First-principles data

GaMnOs₆ (#187) by r2SCAN+rVV10 -> conventional cell volume (8 atoms) 108.2 Å³, volume per atom 13.52 Å³
Heusler GeMnNi₂ by DFT (r2SCAN) -> unit cell volume (Z = 4) 191.8 Å³
C₂NV₃ (#12) by DFT (PBEsol) (remark: doubtful: it relaxed to a cell whose proportions differ from the given one's by over 8%) -> volume of the unit cell (Z = 2) 103.7 Å³
AlGaNP (#156) by PET-OMAD-S (machine-learned potential) -> unit-cell volume (8 atoms) 121.6 Å³
BaNb₂O₆Sr (#123) by SevenNet-0 (machine-learned potential) -> volume of the unit cell 140.1 Å³, number of formula units Z 1
SrTi2ZrO6 (P4/mmm) by SevenNet-l3i5 (machine-learned potential) -> cell volume V 117.4 Å³, number of formula units Z 1
GeS₂Sn (#8) by TPSS -> unit cell volume 181.3 Å³, number of atoms in the cell 8, volume per atom 22.66 Å³
Au₂Ho (#139) by vdW-DF3-opt2 -> cell volume V (6 atoms) 121.9 Å³, volume per atom 20.31 Å³
Na3LiO4 (Amm2) by DFT (r2SCAN) -> conventional cell volume (16 atoms) 213.0 Å³
MgBiAsO4 (Cm) by DFT (PBEsol) -> volume of the conventional unit cell 197.2 Å³, number of formula units Z 2, volume per atom 14.09 Å³
Au₄In₂Sn (#166) by DFT (PBEsol) -> volume of the conventional unit cell (hexagonal axes, Z = 3) 439.4 Å³
NiO₆Ta₂ (#65) by DFT (PBEsol) (remark: not the ground state) -> conventional cell volume (Z = 4) 403.4 Å³, volume per atom 11.21 Å³
SeSn₂Te (#129) by DFT (r2SCAN) -> cell volume V 239.3 Å³, number of formula units Z 2
CdS (#160) by Stillinger-Weber (force field) -> unit cell volume (hexagonal axes, 18 atoms) 446.9 Å³
CuPt-ordered AsGa₂P by DFT (PBE) -> unit-cell volume (hexagonal axes, 12 atoms) 271.3 Å³
CsO₆ScSe₂ (#62) by r2SCAN+D3 -> cell volume V (40 atoms) 676.8 Å³